With HSE12s, we obtain for InGaAsBi (space group P3m1, no. 156) a lowest optical phonon at the zone centre (negative if imaginary) of 36.71 cm⁻¹.